We ran r2SCAN meta-GGA on a vacancy of Si next to a vacancy of Si in diamond cubic Si in Fd-3m and found that its binding energy (positive if they attract) (v_Si(0) + v_Si(+1) → v_Si–v_Si(+1)) is 2.19 eV, its binding energy (positive if they attract) (v_Si(0) + v_Si(0) → v_Si–v_Si(0)) is 2.20 eV, its binding energy (positive if they attract) (v_Si(-1) + v_Si(0) → v_Si–v_Si(-1)) is 2.17 eV and its binding energy (positive if they attract) (v_Si(-1) + v_Si(-1) → v_Si–v_Si(-2)) is 1.83 eV.